Calculated properties

Crystal & Symmetry & Case & Theory & Change of the cell's net moment with one Cl atom added [μB] \\
\hline
UZrC2 & R-3m & interstitial Cl & r²SCAN & 0.97 \\